DFT results

r2SCAN+D3(BJ) run on CSc2 [P6_3mc, hexagonal] finished: cell volume V = 105.3 Å³, number of atoms in the cell = 6, volume per atom = 17.54 Å³
B3LYP run on Ni2B [I4/mcm] finished: cell volume V (12 atoms) = 106.1 Å³
PET-OMAD-S (machine-learned potential) run on C5Zr6 [C2/m, monoclinic] finished: conventional cell volume (22 atoms) = 307.8 Å³, volume per atom = 13.99 Å³
DFT-HSE06 run on AtCu [F-43m, cubic] finished: unit-cell volume = 250.9 Å³, number of atoms in the cell = 8
DFT-r2SCAN run on SrPb2SnO [P4/mmm] finished: unit-cell volume = 128.6 Å³, number of formula units Z = 1
DFT-r2SCAN run on Al2IrMn2Ni2Pt [P-4m2, tetragonal] finished: volume of the unit cell = 106.1 Å³, number of formula units Z = 1
DFT-r2SCAN run on Cu7Ge3 [C2/m, monoclinic] finished: unit-cell volume (Z = 2) = 255.2 Å³
PET-OMat-S (machine-learned potential) run on OsTa3 [P4/mmm, tetragonal] finished: unit cell volume (4 atoms) = 68.75 Å³
PBE+D3 run on InLuO3 [Pnma, orthorhombic] finished: unit cell volume = 261.4 Å³, number of atoms in the cell = 20
DFT-HSE06 run on CuRu [Pmma, orthorhombic] finished: unit-cell volume = 51.33 Å³, number of atoms in the cell = 4
DFT-r2SCAN run on Y2Al3 [Cmcm] finished: conventional cell volume = 446.6 Å³, number of atoms in the cell = 20
PET-OMat-S (machine-learned potential) run on TaWCo6 [P-6m2] finished: unit cell volume (Z = 1) = 94.00 Å³, volume per atom = 11.75 Å³